Calculated properties

compound  symmetry  case  method  largest long-lived d-shell local moment in the paramagnetic state [μ_B]  largest instantaneous d-shell magnetic moment [μ_B]  quasiparticle mass renormalisation
D022 NbAl3  I4/mmm  (110) biaxial strain, ε = -2.4%  PBEsol+DMFT  0.038  1.693  1.081